Calculated properties

Within SCAN, HgSnSe2 (space group P4/mmm) is found to have a volume of 25 Å³/atom.